Simulation summary

When RbLiZn2O3 (space group P42/mnm) is calculated with r²SCAN, the phonon free energy Fph(50 K) is 56 meV per atom, the phonon free energy Fph(100 K) is 54 meV per atom, the phonon free energy Fph(200 K) is 42 meV per atom, the phonon free energy Fph(298 K) is 21 meV per atom, the phonon free energy Fph(600 K) is -78 meV per atom and the phonon free energy Fph(1000 K) is -268 meV per atom.